ZrAgAuZn (F4̄3m) by r²SCAN => nearest neighbours (Ag–Au) 2.83 Å, nearest neighbours (Zr–Au) 2.83 Å, nearest neighbours (Zr–Zn) 2.83 Å
Ba5In2Bi5 (C2/m) by r2SCAN+rVV10 => nearest neighbours (In–Bi) 2.94 Å, nearest neighbours (Bi–Bi) 3.27 Å, nearest neighbours (Ba–In) 3.43 Å, nearest neighbours (Ba–Bi) 3.62 Å
Sr₃In₂Al (Pnma) by r²SCAN => nearest neighbours (In–Al) 2.79 Å, nearest neighbours (Sr–Al) 3.36 Å, nearest neighbours (Sr–In) 3.48 Å
InGaUBr₆ (P3̄1c) by r2SCAN+U => nearest neighbours (U–Br) 2.80 Å, nearest neighbours (Ga–Br) 3.09 Å, nearest neighbours (In–Br) 3.30 Å
Ca₄Ag₂O (I4/mmm) by r²SCAN => nearest neighbours (Ca–O) 2.33 Å, nearest neighbours (Ca–Ag) 3.03 Å
FeRuBr₆ (Cm) by r2SCAN+U+rVV10 => nearest neighbours (Fe–Br) 2.49 Å, nearest neighbours (Ru–Br) 2.50 Å
Mg₂Co₂Si (P4/mbm) by r²SCAN => nearest neighbours (Co–Si) 2.24 Å, nearest neighbours (Mg–Co) 2.64 Å
PbMoP2O8 (C2/c) by r2SCAN+U => nearest neighbours (P–O) 1.51 Å, nearest neighbours (Mo–O) 1.85 Å, nearest neighbours (Pb–O) 2.39 Å
FeCoGaSi (F4̄3m) by r²SCAN => nearest neighbours (Co–Ga) 2.43 Å, nearest neighbours (Fe–Ga) 2.43 Å, nearest neighbours (Fe–Si) 2.43 Å
KBaUS₄ (I4mm) by r2SCAN+rVV10 => nearest neighbours (U–S) 2.52 Å, nearest neighbours (Ba–S) 3.07 Å, nearest neighbours (K–S) 3.09 Å
Sc₄MgIr₂Ga (R3̄m) by r²SCAN => nearest neighbours (Sc–Ga) 2.82 Å, nearest neighbours (Sc–Ir) 2.82 Å, nearest neighbours (Sc–Mg) 2.87 Å
Sc3CuGa2 (P-3m1) by r²SCAN => nearest neighbours (Sc–Cu) 2.77 Å, nearest neighbours (Sc–Ga) 2.81 Å
Hf₂ZrNiPd₃As₄ (Pm) by r²SCAN => nearest neighbours (Ni–As) 2.35 Å, nearest neighbours (Pd–As) 2.48 Å, nearest neighbours (Zr–As) 2.68 Å, nearest neighbours (Hf–As) 2.71 Å
LiBC4O8 (Pnma) by r²SCAN => nearest neighbours (C–O) 1.20 Å, nearest neighbours (B–O) 1.46 Å, nearest neighbours (Li–O) 1.95 Å
NiN₂S₂ (C2/m) by r2SCAN+rVV10 => nearest neighbours (N–N) 1.09 Å, nearest neighbours (Ni–S) 2.25 Å
Tl₄MnPu₃O₁₂ (Im3̄m) by r2SCAN+U => nearest neighbours (Pu–O) 1.97 Å, nearest neighbours (Mn–O) 2.28 Å, nearest neighbours (Tl–O) 3.01 Å
Li₃Pm₂TbSe₆ (C2/m) by r²SCAN => nearest neighbours (Li–Se) 2.84 Å, nearest neighbours (Tb–Se) 2.87 Å, nearest neighbours (Pm–Se) 2.93 Å
Sc₃CoAl₅ (Amm2) by r²SCAN => nearest neighbours (Co–Al) 2.37 Å, nearest neighbours (Sc–Al) 2.81 Å
BaScPd (P4/nmm) by r²SCAN => nearest neighbours (Sc–Pd) 2.73 Å, nearest neighbours (Ba–Pd) 3.57 Å
LaCeO2I2 (P4mm) by r2SCAN+rVV10 => nearest neighbours (Ce–O) 2.37 Å, nearest neighbours (La–O) 2.39 Å, nearest neighbours (Ce–I) 3.46 Å, nearest neighbours (La–I) 3.47 Å
C5H8N4O4 (Cc) by r2SCAN+rVV10 => nearest neighbours (H–N) 1.01 Å, nearest neighbours (C–H) 1.09 Å, nearest neighbours (C–O) 1.22 Å
Mo₂Sb₃ (C2/m) by r²SCAN => nearest neighbours (Mo–Sb) 2.69 Å
La₂PtZn₄Ga₃ (P4̄m2) by r²SCAN => nearest neighbours (Zn–Ga) 2.47 Å, nearest neighbours (Pt–Zn) 2.54 Å, nearest neighbours (La–Zn) 3.31 Å
CrFeB (Fmmm) by r²SCAN => nearest neighbours (B–B) 2.10 Å, nearest neighbours (Fe–B) 2.17 Å, nearest neighbours (Cr–B) 2.19 Å